Computed values

Within r2SCAN+U+rVV10, Cl6 Cr1 Rb1 Sb1 [No. 5] is found to have a unit cell volume of 553.7 Å³, a number of formula units Z of 2 and a volume per atom of 30.76 Å³.
Ga [No. 225] was studied in PBE+D3, where its unit cell volume equals 73.05 Å³ and its number of atoms in the cell equals 4.
As2 In3 P1 [No. 156] was studied in GGA-PBE, where its unit cell volume equals 171.1 Å³ and its number of atoms in the cell equals 6.
Ga1 O3 Sc1 [No. 155] was studied in revPBE, where its unit cell volume (hexagonal axes, Z = 6) equals 338.1 Å³.
Cs1 P2 Ru2 [No. 139] was studied in r²SCAN, where its unit cell volume (Z = 2) equals 229.6 Å³.
Within r2SCAN+U+rVV10, Cs3KCo2Cl8 [P-3m1] is found to have a unit cell volume of 457.1 Å³ and a number of atoms in the cell of 14.
Within GGA-PBE, B1 Re2 V3 [No. 213] is found to have a unit cell volume of 311.3 Å³, a number of formula units Z of 4 and a volume per atom of 12.97 Å³.
Within MACE-MPA-0 (machine-learned potential), Nb3 Pd4 Si4 W1 [No. 6] is found to have a unit cell volume (Z = 1) of 176.0 Å³.
Within MACE-MPA-0 (machine-learned potential), Be3 Cd1 S2 Te2 [No. 160] is found to have a unit cell volume (hexagonal axes) of 521.0 Å³, a number of formula units Z of 3 and a volume per atom of 21.71 Å³.
F1 Rh1 Se3 Sr2 [No. 7] was studied in r²SCAN, where its unit cell volume equals 1654 Å³, its number of atoms in the cell equals 70 and its volume per atom equals 23.63 Å³.
CuGaSSe [Cc] was studied in SevenNet-0 (machine-learned potential), where its unit cell volume equals 332.2 Å³ and its number of atoms in the cell equals 16.
Al3 Ga1 N6 Y2 [No. 8] was studied in MACE-MPA-0+D3(BJ) (machine-learned potential), where its unit cell volume equals 307.3 Å³, its number of formula units Z equals 2 and its volume per atom equals 12.81 Å³.
Ca3 Ge1 S4 [No. 25] was studied in HSE, where its unit cell volume equals 181.3 Å³ and its number of formula units Z equals 1.
defect chalcopyrite HgGa₂Se₄ [No. 82] was studied in revPBE, where its unit cell volume equals 395.8 Å³, its number of formula units Z equals 2 and its volume per atom equals 28.27 Å³.
Al1 In2 P1 Sb2 [No. 119] was studied in r2SCAN+D4, where its unit cell volume equals 355.4 Å³ and its number of atoms in the cell equals 12.
Within GGA-PBE, Mg3 Y5 [No. 123] is found to have a unit cell volume (8 atoms) of 230.9 Å³.
Within vdW-DF-cx, MnIr2Zn [P4/mmm] (remark: not the ground state) is found to have a unit cell volume (Z = 1) of 52.43 Å³ and a volume per atom of 13.11 Å³.
Al1 Sc1 Zr1 [No. 129] was studied in r2SCAN+D3(BJ)-ATM, where its unit cell volume equals 124.3 Å³ and its number of formula units Z equals 2.
Within r²SCAN, Ca4 Ge1 Mg4 Si3 [No. 107] is found to have a unit cell volume of 560.6 Å³ and a number of atoms in the cell of 24.
Within r2SCANh, Cd1 Lu2 O6 Sn1 [No. 8] is found to have a unit cell volume (20 atoms) of 258.2 Å³.
Within PBE+D3(BJ), P1 S1 Se1 [No. 12] is found to have a unit cell volume (Z = 8) of 496.2 Å³.
Within GGA-PBEsol, C1 Ce1 P1 Ru2 [No. 63] is found to have a unit cell volume of 292.9 Å³ and a number of atoms in the cell of 20.
C40 HfSn₂ was studied in GGA-PBE, where its unit cell volume equals 204.1 Å³ and its number of formula units Z equals 3.
Within MS1, beta1-Cu3Al [Fm-3m] is found to have a unit cell volume (16 atoms) of 191.3 Å³.
CsLi3TaNb3S12 [R-3] was studied in r²SCAN, where its unit cell volume (hexagonal axes) equals 1201 Å³ and its number of atoms in the cell equals 60.
Co1 Ga4 Ru1 Sc3 [No. 174] was studied in r²SCAN, where its unit cell volume equals 147.0 Å³ and its number of atoms in the cell equals 9.
Co3 Ir1 Ti2 [No. 166] was studied in r²SCAN, where its unit cell volume (hexagonal axes) equals 231.2 Å³ and its number of atoms in the cell equals 18.
C₁₈H₁₀Cl₂N₂O₄ [No. 14] was studied in r2SCAN+D3(BJ), where its unit cell volume (72 atoms) equals 721.6 Å³.
Within MACE-MPA-0 (machine-learned potential), Ba2CuAuO4 [P4/mmm] is found to have a unit cell volume (8 atoms) of 141.1 Å³.
Within HSE06+D3, spessartine (Mn₃Al₂Si₃O₁₂) (remark: D3 may have made this false) is found to have a unit cell volume of 1528 Å³ and a number of atoms in the cell of 160.
Within HSE, As1 Bi2 Ru6 Sb1 Ti4 [No. 8] is found to have a unit cell volume (28 atoms) of 464.2 Å³.
1T-VTe₂ was studied in rev-vdW-DF2, where its unit cell volume equals 74.21 Å³ and its number of formula units Z equals 1.